Simulation summary

With r2SCAN+rVV10, we obtain for NaHfReH₆ [F4̄3m] a total spin moment of 0.00 μB/formula unit.